## monoclinic Ca3PdSi3 (C2/m, monoclinic)
DFT-r2SCAN results
volume per atom: 21.6 Å³/atom